DFT results

Crystal; Space group; Functional; Result
antiperovskite Li3TeH; -; LDA; cell volume (Z = 1) 68.23 Å³
rhombohedral K2BiCu3F12; #166; r²SCAN; "unit cell volume (hexagonal axes) 765.7 Å³; number of formula units Z 3"
monoclinic AuCu3Ge4; #10; GGA-PBEsol; "volume of the unit cell 129.9 Å³; number of atoms in the cell 8"
trigonal YMoSe3; #156; LDA; cell volume V (5 atoms) 126.3 Å³
tetragonal Al2AsP; #123; GGA-PBEsol; "volume of the conventional unit cell 68.11 Å³; number of atoms in the cell 4"
beta-Li3N; P63/mmc; GGA-PBE; "unit cell volume 69.12 Å³; number of formula units Z 2; volume per atom 8.640 Å³"
rhombohedral RbLaO2; #166; SevenNet-l3i5+D3(BJ) (machine-learned potential); "unit cell volume (hexagonal axes) 234.7 Å³; number of formula units Z 3; volume per atom 19.56 Å³"
cubic Tl3VSe4; #217; MACE-MPA-0 (machine-learned potential); "unit cell volume 474.8 Å³; number of formula units Z 2; volume per atom 29.67 Å³"